DFT results

Within SOGGA, Cu2AuAg6Sn3 in C2/m (remark: doubtful: the cell and its end members may not have kept one structure) is found to have a ΔE_mix vs. P4/mmm AuAg2Sn and P4/mmm CuAg2Sn of 5.729 meV atom⁻¹.